TiNiPt2 in I4/mmm by DFT (r2SCAN) => E_above_hull 19 meV/atom, cohesive energy E_c 5.98 eV per atom, DOS at the Fermi level 0.54 per eV per atom, γ_bare 5.12 mJ/(mol K²), crystal density 14.76 g/cm3, ΔH_f (incl. SOC) -0.791 eV per atom